Computed values

- Ti4NiCu (space group P4/mmm, no. 123): r²SCAN unit cell volume 88.98 Å³, number of formula units Z 1
- MnP-type NiSi (space group Pnma): PET-MAD-S 1.6 (machine-learned potential) unit cell volume 95.49 Å³, number of atoms in the cell 8
- V4O7 (space group P-1): GGA-PBEsol cell volume (22 atoms) 216.5 Å³
- AcSbSiO6 (space group P312, no. 149): r²SCAN unit cell volume 119.0 Å³, number of atoms in the cell 9, volume per atom 13.22 Å³
- PtNi6CuAl8 (space group Pmmm, no. 47): SevenNet-l3i5 (machine-learned potential) unit-cell volume (16 atoms) 200.0 Å³
- cotunnite tantalum oxide nitride: r²SCAN unit-cell volume (Z = 4) 113.4 Å³
- fluorite cadmium(II) fluoride (space group Fm-3m, no. 225): r2SCAN+rVV10 conventional cell volume (Z = 4) 154.4 Å³
- Pa3Ge (space group Pm-3m, no. 221): r²SCAN unit cell volume (4 atoms) 89.64 Å³, volume per atom 22.41 Å³